Computed values

1. AuPd6Cr (P4/mmm, #123): r2SCAN meta-GGA net moment per formula unit 0.00 μB